At the r²SCAN+rVV10 level, monoclinic Hg2SiGeTe2 (Pm) shows a conventional cell volume of 155.6 Å³ and a number of formula units Z of 1.
According to r²SCAN, LuBi7V24O72 (C2) has a conventional cell volume of 3153 Å³, a number of formula units Z of 2 and a volume per atom of 15.16 Å³.